DFT results

With r²SCAN, we obtain for TcWTaC2N in Amm2 a unit-cell volume of 371.5 Å³ and a number of formula units Z of 6.
With PET-OMat-S (machine-learned potential), we obtain for MgRbF3 in Pm-3m a unit-cell volume of 70.34 Å³ and a number of atoms in the cell of 5.
With PBE+D3, we obtain for AlAuBr4 in R-3m a unit-cell volume (hexagonal axes) of 466.7 Å³ and a number of formula units Z of 3.
Calculations on YLaSbTe in R3m with MACE-MPA-0 (machine-learned potential) yield a unit-cell volume (hexagonal axes) of 385.3 Å³ and a number of atoms in the cell of 12.